At the r2SCAN meta-GGA level, RaPtCm₂O₅ (P4/mbm, no. 127) shows an average Bader charge of Ra of 1.58 e, an average Bader charge of Pt of 0.69 e, a mean net atomic charge of curium from Bader analysis of 2.06 e and an average Bader charge of O of -1.28 e.
According to r2SCAN meta-GGA, Co₄UB₄ (P4₂/nmc, no. 137) has an average Bader charge of U of 1.71 e, an average Bader charge of Co of 0.03 e and an average Bader charge of B of -0.46 e.
At the r2SCAN meta-GGA level, Bi₂Pt₃ (Ibam, no. 72) shows an average Bader charge of Pt of -0.52 e and an average Bader charge of Bi of 0.78 e.
At the r2SCAN meta-GGA level, GaPtMn (P6̄m2, no. 187) shows an average Bader charge of Mn of 0.90 e, an average Bader charge of Pt of -1.20 e and an average Bader charge of Ga of 0.30 e.
According to r2SCAN meta-GGA, AgCu₃ (P1̄, no. 2) has an average Bader charge of Cu of 0.05 e and an average Bader charge of Ag of -0.16 e.
At the r2SCAN+U level, PtCu₂Er₂Ba₃O₁₀ (C2/m, no. 12) shows an average Bader charge of Ba of 1.58 e, an average Bader charge of Er of 2.16 e, an average Bader charge of Cu of 1.05 e, an average Bader charge of Pt of 1.45 e and an average Bader charge of O of -1.26 e.
According to r2SCAN+rVV10, ZrBa₆S₈ (Fm3̄m, no. 225) has an average Bader charge of Ba of 1.47 e, an average Bader charge of Zr of 2.24 e and an average Bader charge of S of -1.39 e.
At the r2SCAN+U level, BaCoF4 (Cc) shows an average Bader charge of Ba of 1.74 e, an average Bader charge of Co of 1.53 e and an average Bader charge of F of -0.82 e.
According to r2SCAN meta-GGA, Ba2Ru4Ge3As (Amm2) has an average Bader charge of Ba of 1.30 e, an average Bader charge of Ru of -0.41 e, an average Bader charge of Ge of -0.17 e and an average Bader charge of As of -0.46 e.
At the r2SCAN+U level, V2P3O10 (P21/m) shows an average Bader charge of V of 1.85 e, an average Bader charge of P of 3.90 e and an average Bader charge of O of -1.54 e.
According to r2SCAN meta-GGA, Ga₂ZnAuLa (I4̄m2, no. 119) has an average Bader charge of La of 1.54 e, an average Bader charge of Au of -1.09 e, an average Bader charge of Zn of -0.04 e and an average Bader charge of Ga of -0.20 e.
At the r2SCAN meta-GGA level, Ag3Ge5P6 (I-43m) shows an average Bader charge of Ag of 0.13 e, an average Bader charge of Ge of 0.61 e and an average Bader charge of P of -0.58 e.
According to r2SCAN meta-GGA, La₂C₂Se (C2/c, no. 15) has an average Bader charge of La of 1.74 e, an average Bader charge of C of -1.04 e and an average Bader charge of Se of -1.40 e.
According to r2SCAN meta-GGA, PdLa₂O₂ (I4/mmm, no. 139) has an average Bader charge of La of 1.95 e, an average Bader charge of Pd of -1.23 e and an average Bader charge of O of -1.34 e.
At the r2SCAN meta-GGA level, Ni9GaSi2 (P4/mmm) shows an average Bader charge of Ni of -0.15 e, an average Bader charge of Ga of 0.46 e and an average Bader charge of Si of 0.46 e.
At the r2SCAN meta-GGA level, Ir₉NbZr₂ (P4/mmm, no. 123) shows an average Bader charge of Zr of 1.86 e, an average Bader charge of Nb of 1.67 e and an average Bader charge of Ir of -0.60 e.